First-principles data

With r2SCAN+rVV10 shifted to the HSE06 gap, we obtain for K2CdBiH (space group P21/m) an onset of direct absorption at 10 per μm of 1.96 eV and an efficiency of an ideal solar cell 0.5 μm thick by direct absorption of 28.6 %.

With r2SCAN shifted to the HSE06 gap, we obtain for K2PrIO6 (space group Fm-3m) an onset of direct absorption at 10 per μm of 5.88 eV, a direct absorption at 589 nm of 0.00 per μm and an efficiency of an ideal solar cell 0.5 μm thick by direct absorption of 0.0 %.

Calculations on Sr7CaTi8O24 (space group Pm-3m) with r2SCAN shifted to the HSE06 gap yield an onset of direct absorption at 10 per μm of 4.07 eV, a direct absorption at 589 nm of 0.00 per μm and an efficiency of an ideal solar cell 0.5 μm thick by direct absorption of 0.4 %.

With r2SCAN shifted to the HSE06 gap, we obtain for yttrium scandium aluminum garnet (space group Ia-3d) an onset of direct absorption at 10 per μm of 7.22 eV, a direct absorption at 589 nm of 0.00 per μm and an efficiency of an ideal solar cell 0.5 μm thick by direct absorption of 0.0 %.